{"formula": "orthorhombic Cu2C", "sg": "Pnnm, #58", "xc": "r²SCAN", "total magnetic moment per formula unit [μB]": 0.00}
{"formula": "monoclinic Li2LaPuSe4", "sg": "P2/m, #10", "xc": "r2SCAN+rVV10", "total magnetic moment per formula unit [μB]": 0.00}
{"formula": "Cr2MnFeO6", "sg": "C2/c", "xc": "r²SCAN", "remark": "another spin order may be lower", "total magnetic moment per formula unit [μB]": 3.0}
{"formula": "hexagonal Ti2Ni3As4", "sg": "P-6m2, #187", "xc": "r2SCAN+rVV10", "total magnetic moment per formula unit [μB]": 0.00}
{"formula": "tetragonal CsPt4Al4", "sg": "I422, #97", "xc": "r²SCAN", "total magnetic moment per formula unit [μB]": 0.00}
{"formula": "orthorhombic Sr2Ru2Rh3B4", "sg": "Fmmm, #69", "xc": "GGA-PBEsol", "total magnetic moment per formula unit [μB]": 0.00}
{"formula": "Sn2GeAs4", "sg": "C2/m", "xc": "r2SCAN+rVV10", "total magnetic moment per formula unit [μB]": 0.00}
{"formula": "orthorhombic dysprosium manganite", "xc": "r2SCAN+U", "remark": "4f moments left out", "total magnetic moment per formula unit [μB]": 4.0}